Calculated properties

With r2SCAN+U+rVV10, we obtain for CdMnGeCl6 (P42nm, no. 102) a hull distance of 48 meV atom⁻¹ and a D_calc of 3.42 g/cc.
With r2SCAN+rVV10, we obtain for Rb8O3Cl2 (C2/m, no. 12) a hull distance of 44 meV atom⁻¹, a cohesive energy (E_coh) of 2.81 eV atom⁻¹ and a D_calc of 3.06 g/cc.
Calculations on Ba2Ta6O15(TeO3)2 (C2/m) with r²SCAN yield a hull distance of 0.0 meV atom⁻¹, a cohesive energy (E_coh) of 6.57 eV atom⁻¹, a D_calc of 7.12 g/cc and an E_form (SOC) of -2.820 eV atom⁻¹.
With r2SCAN+U, we obtain for cobaltoblödite (Na2Co(SO4)2·4H2O) a hull distance of 0.0 meV atom⁻¹ and a D_calc of 2.50 g/cc.
Calculations on Y4C3 (I-43d, no. 220) with r²SCAN yield a hull distance of 52 meV atom⁻¹, a cohesive energy (E_coh) of 6.01 eV atom⁻¹ and a D_calc of 5.32 g/cc.
Calculations on CdZn4Se5 (P3m1, no. 156) with r²SCAN yield a hull distance of 20 meV atom⁻¹, a cohesive energy (E_coh) of 2.77 eV atom⁻¹ and a D_calc of 5.34 g/cc.
Calculations on NaCu3F8 (P-1, no. 2) with r²SCAN yield a hull distance of 0.0 meV atom⁻¹, a cohesive energy (E_coh) of 3.66 eV atom⁻¹ and a D_calc of 4.38 g/cc.
Calculations on CuMgSi4O10 (P4/ncc, no. 130) with r2SCAN+U yield a hull distance of 55 meV atom⁻¹ and a D_calc of 3.17 g/cc.
Calculations on BaTc(PO4)2 (C2/m) with r²SCAN yield a hull distance of 0.0 meV atom⁻¹, a cohesive energy (E_coh) of 5.67 eV atom⁻¹ and a D_calc of 4.22 g/cc.
With r2SCAN+rVV10, we obtain for C11H11NO5Zn (P-1, no. 2) a hull distance of 162 meV atom⁻¹, a cohesive energy (E_coh) of 4.97 eV atom⁻¹ and a D_calc of 1.76 g/cc.
Calculations on LiAsF6·3H2O (P63mc, no. 186) with r2SCAN+rVV10 yield a hull distance of 0.0 meV atom⁻¹, a cohesive energy (E_coh) of 3.72 eV atom⁻¹ and a D_calc of 2.65 g/cc.
With r2SCAN+rVV10, we obtain for Cs2Pt3USe6 (Fmmm, no. 69) a hull distance of 0.0 meV atom⁻¹, a cohesive energy (E_coh) of 4.55 eV atom⁻¹, a D_calc of 7.53 g/cc and an E_form (SOC) of -1.021 eV atom⁻¹.
Calculations on RbAuPSe2S (C2/m, no. 12) with r2SCAN+rVV10 yield a hull distance of 1 meV atom⁻¹, a cohesive energy (E_coh) of 3.39 eV atom⁻¹, a D_calc of 5.17 g/cc and an E_form (SOC) of -0.604 eV atom⁻¹.
With r2SCAN+U, we obtain for Ho2CuGe4O12 (P-1, no. 2) (remark: 4f levels left out) a hull distance of 21 meV atom⁻¹, a D_calc of 5.85 g/cc and a total magnetic moment without the 4f contribution of 1 μB per formula unit.
Calculations on Rb2TmYS4 (P2/m, no. 10) with r2SCAN+rVV10 (remark: 4f levels left out) yield a hull distance of 1 meV atom⁻¹ and a D_calc of 4.36 g/cc.
With r2SCAN+U+rVV10, we obtain for Rb3Mn2GeBr9 (P-3m1, no. 164) a hull distance of 31 meV atom⁻¹ and a D_calc of 4.12 g/cc.